According to r²SCAN, Fe₄CoGa₂ (space group R3̄m) has a net moment per formula unit of 11.46 μB. At the r²SCAN level, Lu5Ni2Bi (space group I4/mcm) shows a net moment per formula unit of 0.00 μB. According to revPBE+D3, Fe3P (space group I-4) has a net moment per formula unit of 5.37 μB. According to r²SCAN, Cd₂Sn₂As₃N (space group C2) has a net moment per formula unit of 0.00 μB.